## Ni3SeO6 [R3], temperature: 300, grain: 20
Boltzmann equation in the hybrid HSE06 results
average fractional linewidth Γ/ω at T = 300 K from the HSE06 phonon BTE: 1.28 %
HSE06 BTE fraction of phonon thermal conductivity arising from intermode tunneling at 300 K: 1.85 %

## CrZrO4 [C2/c], temperature: 300
Boltzmann equation in the hybrid HSE06 results
average fractional linewidth Γ/ω at T = 300 K from the HSE06 phonon BTE: 2.51 %
HSE06 BTE fraction of phonon thermal conductivity arising from intermode tunneling at 300 K: 9.47 %